Simulation summary

Task: estimate the r2SCAN result for Au5Pd4Fe in C2/m.
Answer: energy above hull (E_hull) 52 meV/atom, cohesive energy 3.89 eV/atom, N(EF) 0.53 per eV per atom, bare electronic specific heat coefficient γ 12.5 mJ/(mol K²), D_calc 15.21 g/cm^3 and formation enthalpy with spin-orbit coupling -0.082 eV/atom

Task: estimate the r2SCAN result for La2ScSnC in P4/mmm.
Answer: energy above hull (E_hull) 92 meV/atom, cohesive energy 5.17 eV/atom, N(EF) 0.64 per eV per atom, bare electronic specific heat coefficient γ 7.50 mJ/(mol K²), D_calc 5.92 g/cm^3 and formation enthalpy with spin-orbit coupling -0.621 eV/atom

Q: What does r2SCAN give for In2RuMgBa in P4/mmm?
A: The energy above hull (E_hull) is 103 meV/atom, the cohesive energy is 3.30 eV/atom, the N(EF) is 0.41 per eV per atom, the bare electronic specific heat coefficient γ is 4.90 mJ/(mol K²) and the D_calc is 5.94 g/cm^3.

Q: What does r2SCAN give for In4PtSr in Pmma?
A: The energy above hull (E_hull) is 59 meV/atom, the cohesive energy is 3.40 eV/atom, the N(EF) is 0.35 per eV per atom, the bare electronic specific heat coefficient γ is 4.92 mJ/(mol K²), the D_calc is 8.28 g/cm^3 and the formation enthalpy with spin-orbit coupling is -0.549 eV/atom.

Task: estimate the r2SCAN+rVV10 result for YbLaSe3 in Cmcm.
Answer: energy above hull (E_hull) 34 meV/atom, cohesive energy 5.05 eV/atom, N(EF) 0.30 per eV per atom, bare electronic specific heat coefficient γ 3.50 mJ/(mol K²), D_calc 6.81 g/cm^3 and formation enthalpy with spin-orbit coupling -2.150 eV/atom

Q: What does r2SCAN give for Ga3ZnAu4Ca2 in P-4m2?
A: The energy above hull (E_hull) is 2 meV/atom, the cohesive energy is 3.38 eV/atom, the N(EF) is 0.44 per eV per atom, the bare electronic specific heat coefficient γ is 10.4 mJ/(mol K²), the D_calc is 9.39 g/cm^3 and the formation enthalpy with spin-orbit coupling is -0.610 eV/atom.

Q: What does r2SCAN give for SrMg2Ir2 in I4/mmm?
A: The energy above hull (E_hull) is 75 meV/atom, the cohesive energy is 4.18 eV/atom, the N(EF) is 0.17 per eV per atom, the bare electronic specific heat coefficient γ is 2.05 mJ/(mol K²), the D_calc is 8.18 g/cm^3 and the formation enthalpy with spin-orbit coupling is -0.267 eV/atom.

Q: What does r2SCAN give for Sc5Re8Si12 in Amm2?
A: The energy above hull (E_hull) is 0.0 meV/atom, the cohesive energy is 6.10 eV/atom, the N(EF) is 0.22 per eV per atom, the bare electronic specific heat coefficient γ is 13.2 mJ/(mol K²), the D_calc is 9.17 g/cm^3 and the formation enthalpy with spin-orbit coupling is -0.615 eV/atom.